{"compound": "intermetallic LuPdAu₃", "space_group": "Cm, No. 8", "method": "r²SCAN", "mean interatomic distance between palladium and its 12 nearest neighbouring atoms [angstrom]": 2.937, "mean interatomic distance between gold and its 12 nearest neighbouring atoms [angstrom]": 2.946}